Simulation summary

| formula | symmetry | method | largest spin moment within a sphere [μB] |
|---|---|---|---|
| GdBr2Cl | C2/m | r²SCAN+rVV10 | 6.95 |